Simulation summary

Within r2SCAN, MnRhIrGa (F-43m, No. 216) (remark: metallic, and in good metals electrons carry most of the heat) is found to have a K/G of 2.46, a vl of 5.15 km s⁻¹, a transverse elastic wave velocity vt of 2.64 km s⁻¹, a mean acoustic wave velocity of 2.96 km s⁻¹, a Debye temperature θD of 368 K and a minimum lattice thermal conductivity of 1.0 W m-1 K-1.
Within HSE06+D3, Sc2SeS2 (R-3m, No. 166) is found to have a magnetic moment per atom of 0.00 μB/atom.
CaInIrO6 (P-31c, No. 163) was studied in HSE06, where its computed energy gap for one spin direction equals 0.99 eV.
Ti6V6Cr2Cu (Fmmm, No. 69) was studied in MACE-MPA-0 (machine-learned potential), where its cell volume per atom equals 14.2 A^3/atom.
Within r2SCAN+U, FePd2F8 (C2/m, No. 12) is found to have a maximum spin moment within an atomic sphere of 4.05 Bohr magnetons.
the (001) PrMn2Si2 surface (I4/mmm, No. 139) (Si-terminated, with 2 Mn beneath) was studied in r2SCAN, where its vacuum work function equals 4.98 eV.
Within r2SCAN with spin–orbit coupling, NbV2Rh3 (P4/mmm) is found to have an orbital magnetic moment of vanadium with spins along c of 0.006 Bohr magnetons and an orbital moment μL of V for spins parallel to the a axis of -0.002 Bohr magnetons.
Within r2SCAN, PbCO2Cl (C2/m, No. 12) is found to have a static εr of 31.7.
Within r2SCAN with HSE06 band edges, interstitial La (La(i)) in La3Cu3Sb4 (I-43d, No. 220) (remark: further charges may be stable) is found to have a (4+/3+) defect level above the top of the valence band of 0.30 eV, a (4+/3+) defect level below the bottom of the conduction band of 0.24 eV, a (3+/2+) defect level above the top of the valence band of 0.46 eV and a (3+/2+) defect level below the bottom of the conduction band of 0.08 eV.
Within r2SCAN, CaMg30SnO32 (P4/mmm, No. 123) is found to have an E_form of -2.85 eV per atom.
Cu2Ga2SeS3 (C2) was studied in r2SCAN, where its elastic constant C11 equals 131 GPa, its elastic constant C12 equals 66.3 GPa, its elastic constant C13 equals 48.0 GPa, its elastic constant C22 equals 112 GPa, its elastic constant C23 equals 65.3 GPa and its elastic constant C33 equals 132 GPa.
the (100) W2As3 surface (C2/m, No. 12) (As-terminated, with As, As and W beneath) was studied in r2SCAN, where its direction-averaged surface stress (tensile positive) equals 2.9 N/m.